Calculated properties

Formula & Symmetry & Theory & Result \\
\hline
AlGa$_{2}$Sc$_{6}$ & Immm & r2SCAN & volume of the unit cell (Z = 4) 779.4 Å³; volume per atom 21.65 Å³ \\
ordered In$_{0.5}$Al$_{0.5}$As$_{0.5}$Sb$_{0.5}$ & R3m & revPBE+D3(BJ) & unit cell volume (hexagonal axes, 12 atoms) 268.5 Å³ \\
ZnPbLi$_{2}$O$_{4}$ & Pc & r2SCAN+rVV10 & cell volume V (16 atoms) 193.3 Å³; volume per atom 12.08 Å³ \\
AlSc$_{3}$O$_{6}$ & R3 & SevenNet-0+D3(BJ) (machine-learned potential) & unit cell volume (hexagonal axes) 325.7 Å³; number of atoms in the cell 30 \\
ordered ZnSe$_{0.25}$S$_{0.75}$ & P$\bar{4}$3m & r2SCAN & volume of the unit cell (8 atoms) 162.6 Å³ \\
PdFe$_{2}$S$_{4}$ & Imma & r2SCAN+rVV10 & unit cell volume (28 atoms) 482.4 Å³; volume per atom 17.23 Å³ \\
V$_{2}$Nb$_{3}$Si$_{3}$ & P6$_{3}$/mcm & r2SCAN & unit-cell volume (16 atoms) 235.4 Å³ \\
CaBa$_{2}$S$_{3}$ & P$\bar{3}$m1 & HSE06 & unit cell volume 176.6 Å³; number of atoms in the cell 6 \\
Cu$_{4}$Si$_{3}$ & R$\bar{3}$m & r2SCAN & cell volume (hexagonal axes, 231 atoms) 3271 Å³; volume per atom 14.16 Å³ \\
α-V$_{2}$C & - & OFR2 & volume of the unit cell (Z = 4) 128.9 Å³ \\
Si3S4 & Cmmm & r2SCAN+rVV10 & volume of the conventional unit cell (Z = 2) 341.9 Å³ \\
orthorhombic SnSe & Pnma & optB86b-vdW & cell volume (8 atoms) 216.1 Å³ \\